compound  symmetry  case  theory  highest power factor over relaxation time (with a coefficient of at least 100 microvolt per K, 300 K) [×10¹⁰ W/(m K² s)]
monoclinic Li2ZrO3  C2/c  electrons  HSE06 with spin–orbit coupling  4.8